{"formula": "MgPd3Sc2", "sg": "P4/mmm, #123", "case": "pressurized to 5 GPa", "xc": "MACE-MPA-0 (machine-learned potential)", "minimum optical phonon frequency ω_min at the Γ point (imaginary modes negative) [cm^-1]": 85.08}
{"formula": "Sr2InTeS5", "sg": "Cmc21", "xc": "HSE06", "calculated Eg [eV]": 0.00}